DFT results

Compound, Space group, Theory, Remark, Result
Nd2MnRePb2, P-4m2, DFT-PBEsol, another spin order may be lower, total magnetic moment per formula unit 9.47 μB
pyrite-type NiSe2, -, revPBE, -, total spin moment 0.00 μB/formula unit